Computed values

| Crystal | Symmetry | Functional | Cell volume (hexagonal axes) [Å³] | Number of atoms in the cell | Volume per atom [Å³] |
|---|---|---|---|---|---|
| Ta5W2C7 | R-3m | DFT (r2SCAN) | 457.8 | 42 | 10.90 |